Computed values

amorphous tin gallium zinc oxide (Sn$_{0.71}$Ga$_{0.16}$Zn$_{0.13}$O$_{1.79}$) by r2SCAN+rVV10 (remark: a learned potential made the glass) -> harmonic heat capacity (500 K) 0.468 J/(g K), harmonic heat capacity (600 K) 0.484 J/(g K)
amorphous Si$_{25.3}$Al$_{6.2}$Mg$_{5.4}$B$_{4.6}$O$_{31.6}$N$_{26.9}$ by r2SCAN+rVV10 (remark: a learned potential made the glass) -> harmonic heat capacity (100 K) 0.220 J/(g K), harmonic heat capacity (150 K) 0.382 J/(g K), harmonic heat capacity (200 K) 0.525 J/(g K), harmonic heat capacity (250 K) 0.648 J/(g K), harmonic heat capacity (300 K) 0.751 J/(g K), harmonic heat capacity (400 K) 0.904 J/(g K)
amorphous Si$_{24.3}$B$_{12.5}$O$_{55}$N$_{8.2}$ by r2SCAN+rVV10 (remark: a learned potential made the glass; the cells have voids) -> harmonic heat capacity (500 K) 1.03 J/(g K), harmonic heat capacity (600 K) 1.11 J/(g K)
amorphous S-Ge (16 at.% Ge, balance S) by r2SCAN+rVV10 (remark: a learned potential made the glass) -> harmonic heat capacity (500 K) 0.614 J/(g K), harmonic heat capacity (600 K) 0.624 J/(g K)
amorphous Ge-Se-Te-Sb (31 at.% Se, 21 at.% Te and 16 at.% Sb, balance Ge) by r2SCAN+rVV10 (remark: a learned potential made the glass) -> harmonic heat capacity (500 K) 0.262 J/(g K), harmonic heat capacity (600 K) 0.263 J/(g K)
amorphous Ta80Si20 by r²SCAN (remark: a learned potential made the glass) -> harmonic heat capacity (500 K) 0.162 J/(g K), harmonic heat capacity (600 K) 0.163 J/(g K)
amorphous lanthanum tantalum hafnium bismuth oxide (La$_{0.5}$Ta$_{0.19}$Hf$_{0.17}$Bi$_{0.14}$O$_{1.775}$) by r2SCAN+rVV10 (remark: a learned potential made the glass) -> harmonic heat capacity (100 K) 0.144 J/(g K), harmonic heat capacity (150 K) 0.201 J/(g K), harmonic heat capacity (200 K) 0.242 J/(g K), harmonic heat capacity (250 K) 0.271 J/(g K), harmonic heat capacity (300 K) 0.292 J/(g K), harmonic heat capacity (400 K) 0.317 J/(g K)
amorphous zinc silicon tungsten oxide (Zn$_{0.52}$Si$_{0.3}$W$_{0.18}$O$_{1.66}$) by r2SCAN+rVV10 (remark: a learned potential made the glass) -> harmonic heat capacity (500 K) 0.554 J/(g K), harmonic heat capacity (600 K) 0.578 J/(g K)
amorphous silicon boron sodium oxide (Si$_{0.41}$B$_{0.34}$Na$_{0.25}$O$_{1.455}$) by r2SCAN+rVV10 (remark: a learned potential made the glass) -> harmonic heat capacity (100 K) 0.337 J/(g K), harmonic heat capacity (150 K) 0.494 J/(g K), harmonic heat capacity (200 K) 0.625 J/(g K), harmonic heat capacity (250 K) 0.735 J/(g K), harmonic heat capacity (300 K) 0.829 J/(g K), harmonic heat capacity (400 K) 0.975 J/(g K)
amorphous zirconium aluminum oxide (Zr$_{0.63}$Al$_{0.37}$O$_{1.815}$) by r2SCAN+rVV10 (remark: a learned potential made the glass) -> harmonic heat capacity (100 K) 0.184 J/(g K), harmonic heat capacity (150 K) 0.301 J/(g K), harmonic heat capacity (200 K) 0.396 J/(g K), harmonic heat capacity (250 K) 0.469 J/(g K), harmonic heat capacity (300 K) 0.524 J/(g K), harmonic heat capacity (400 K) 0.595 J/(g K)
amorphous Zn62W20Ge18 oxide by r2SCAN+rVV10 (remark: a learned potential made the glass) -> harmonic heat capacity (500 K) 0.494 J/(g K), harmonic heat capacity (600 K) 0.510 J/(g K)
amorphous Si$_{27.2}$Al$_{11.7}$O$_{39.8}$N$_{21.4}$ by r2SCAN+rVV10 (remark: a learned potential made the glass) -> harmonic heat capacity (100 K) 0.216 J/(g K), harmonic heat capacity (150 K) 0.374 J/(g K), harmonic heat capacity (200 K) 0.513 J/(g K), harmonic heat capacity (250 K) 0.632 J/(g K), harmonic heat capacity (300 K) 0.732 J/(g K), harmonic heat capacity (400 K) 0.880 J/(g K)
amorphous Al$_{23}$Y$_{13.6}$Sr$_{6}$O$_{50.5}$N$_{6.9}$ by r2SCAN+rVV10 (remark: a learned potential made the glass) -> harmonic heat capacity (500 K) 0.667 J/(g K), harmonic heat capacity (600 K) 0.693 J/(g K)
amorphous boron germanium silicon oxide (B$_{0.36}$Ge$_{0.34}$Si$_{0.3}$O$_{1.82}$) by r2SCAN+rVV10 (remark: a learned potential made the glass) -> harmonic heat capacity (100 K) 0.261 J/(g K), harmonic heat capacity (150 K) 0.381 J/(g K), harmonic heat capacity (200 K) 0.482 J/(g K), harmonic heat capacity (250 K) 0.567 J/(g K), harmonic heat capacity (300 K) 0.639 J/(g K), harmonic heat capacity (400 K) 0.751 J/(g K)
amorphous Si15Ge5Te45Se35 by r2SCAN+rVV10 (remark: a learned potential made the glass; the alloy has partly unmixed) -> harmonic heat capacity (100 K) 0.188 J/(g K), harmonic heat capacity (150 K) 0.218 J/(g K), harmonic heat capacity (200 K) 0.235 J/(g K), harmonic heat capacity (250 K) 0.245 J/(g K), harmonic heat capacity (300 K) 0.251 J/(g K), harmonic heat capacity (400 K) 0.258 J/(g K)
amorphous Se-Sb (36 at.% Sb, balance Se) by r2SCAN+rVV10 (remark: a learned potential made the glass) -> harmonic heat capacity (100 K) 0.203 J/(g K), harmonic heat capacity (150 K) 0.232 J/(g K), harmonic heat capacity (200 K) 0.245 J/(g K), harmonic heat capacity (250 K) 0.251 J/(g K), harmonic heat capacity (300 K) 0.255 J/(g K), harmonic heat capacity (400 K) 0.259 J/(g K)
amorphous Si41H32C27 at 2.045 g/cm³ by r2SCAN+rVV10 (remark: a learned potential made the glass; the alloy has partly unmixed) -> harmonic heat capacity (500 K) 1.18 J/(g K), harmonic heat capacity (600 K) 1.27 J/(g K)
amorphous lanthanum titanium oxide (La$_{0.63}$Ti$_{0.37}$O$_{1.685}$) by r2SCAN+rVV10 (remark: a learned potential made the glass) -> harmonic heat capacity (500 K) 0.462 J/(g K), harmonic heat capacity (600 K) 0.474 J/(g K)
amorphous bismuth niobium titanium oxide (Bi$_{0.68}$Nb$_{0.2}$Ti$_{0.12}$O$_{1.76}$) by r2SCAN+rVV10 (remark: a learned potential made the glass) -> harmonic heat capacity (100 K) 0.147 J/(g K), harmonic heat capacity (150 K) 0.200 J/(g K), harmonic heat capacity (200 K) 0.238 J/(g K), harmonic heat capacity (250 K) 0.266 J/(g K), harmonic heat capacity (300 K) 0.286 J/(g K), harmonic heat capacity (400 K) 0.311 J/(g K)
amorphous Fe56Co24B20 by r²SCAN (remark: a learned potential made the glass) -> harmonic heat capacity (500 K) 0.495 J/(g K), harmonic heat capacity (600 K) 0.503 J/(g K)
amorphous Al49P30B21 oxide by r2SCAN+rVV10 (remark: a learned potential made the glass) -> harmonic heat capacity (500 K) 1.01 J/(g K), harmonic heat capacity (600 K) 1.08 J/(g K)
amorphous Ge23Sb23Te54 by r2SCAN+rVV10 (remark: a learned potential made the glass) -> harmonic heat capacity (100 K) 0.180 J/(g K), harmonic heat capacity (150 K) 0.200 J/(g K), harmonic heat capacity (200 K) 0.208 J/(g K), harmonic heat capacity (250 K) 0.212 J/(g K), harmonic heat capacity (300 K) 0.214 J/(g K), harmonic heat capacity (400 K) 0.216 J/(g K)
amorphous Ta65Ga35 oxide by r2SCAN+rVV10 (remark: a learned potential made the glass) -> harmonic heat capacity (100 K) 0.145 J/(g K), harmonic heat capacity (150 K) 0.210 J/(g K), harmonic heat capacity (200 K) 0.261 J/(g K), harmonic heat capacity (250 K) 0.299 J/(g K), harmonic heat capacity (300 K) 0.328 J/(g K), harmonic heat capacity (400 K) 0.367 J/(g K)
amorphous (Si$_{0.34}$Ti$_{0.07}$Te$_{0.59}$)O$_{2}$ by r2SCAN+rVV10 (remark: a learned potential made the glass) -> harmonic heat capacity (100 K) 0.199 J/(g K), harmonic heat capacity (150 K) 0.285 J/(g K), harmonic heat capacity (200 K) 0.351 J/(g K), harmonic heat capacity (250 K) 0.403 J/(g K), harmonic heat capacity (300 K) 0.444 J/(g K), harmonic heat capacity (400 K) 0.500 J/(g K)